{"formula": "V2C/ZnO(000-1) stack", "xc": "r2SCAN", "areal energy density of the interface [J m-2]": -2.49}
{"formula": "Ti on InAlP2(110)", "xc": "r2SCAN", "areal energy density of the interface [J m-2]": -1.36}
{"formula": "Gd3Si5/Si(001) stack, with Zr segregation", "xc": "r2SCAN", "areal energy density of the interface [J m-2]": 0.66}
{"formula": "NbIr/CdZnTe2(001) stack", "xc": "r2SCAN", "areal energy density of the interface [J m-2]": 1.12}
{"formula": "PdBi2/diamond(111) stack", "xc": "r2SCAN", "areal energy density of the interface [J m-2]": 4.06}
{"formula": "TiPdGe on ZnO(000-1)", "xc": "r2SCAN", "areal energy density of the interface [J m-2]": -2.63}
{"formula": "ScGa3 on GaAs(001)", "xc": "r2SCAN", "areal energy density of the interface [J m-2]": 0.32}
{"formula": "HfH2 on 3C-SiC(001)", "xc": "r2SCAN", "areal energy density of the interface [J m-2]": 1.53}
{"formula": "CaAg/ZnO(0001) stack", "xc": "r2SCAN", "areal energy density of the interface [J m-2]": -2.47}
{"formula": "Re/BP(001) stack", "xc": "r2SCAN", "areal energy density of the interface [J m-2]": 1.72}
{"formula": "WP2/c-BN(001) stack", "xc": "r2SCAN", "areal energy density of the interface [J m-2]": 4.75}